A manganese-for-chromium substitution in FrCrN2 (Fd-3m) (substitution level 1/8) was studied in DFT-PBEsol, where its DOS near EF (about ±0.4 eV) equals 0.413 states/eV per atom.